Calculated properties

* amorphous Al–Si–O–N (29.1 at.% Al, 10.2 at.% Si, 54 at.% O and 6.7 at.% N): r2SCAN+rVV10 (remark: a learned potential made the glass) harmonic heat capacity (500 K) 1.00 J/(g K), harmonic heat capacity (600 K) 1.06 J/(g K)
* Ru<sub>2</sub>Ta<sub>3</sub> (R-3m): r2SCAN density of states within about 0.2 eV of the Fermi level 0.884 states/eV per atom